Calculated properties

Compound; Symmetry; Theory; Polarization contrast in reflectance at 633 nm [points]
LiSn4Se5; I4/m; r²SCAN+rVV10; 5